At the DFT (PBE) level, Rb<sub>2</sub>PbO<sub>3</sub> (Cmcm) shows a magnetic moment per atom of 0.00 μB per atom.
At the HSE06+D3 level, C<sub>4</sub>H<sub>7</sub>N<sub>5</sub> (Cm) shows a magnetic moment per atom of 0.00 μB per atom.
At the HSE06 hybrid DFT level, LiHoO<sub>2</sub> (P2<sub>1</sub>/c) (remark: 4f moments left out) shows a magnetic moment per atom of 0.00 μB per atom.
According to r2SCAN meta-GGA, CaYBC2 (P21/m) has a magnetic moment per atom of 0.00 μB per atom.
According to r2SCAN+rVV10, Co<sub>7</sub>O<sub>12</sub> (R-3) has a magnetic moment per atom of 0.37 μB per atom.
At the r2SCAN meta-GGA level, CdSiF<sub>6</sub> (Fm-3m) shows a magnetic moment per atom of 0.00 μB per atom.
At the r2SCAN meta-GGA level, W(PO<sub>4</sub>)N (Cmc2<sub>1</sub>) shows a magnetic moment per atom of 0.00 μB per atom.
According to r2SCAN meta-GGA, Co<sub>2</sub>MnIn (Fm-3m) (remark: the magnetic order is undecided) has a magnetic moment per atom of 0.00 μB per atom.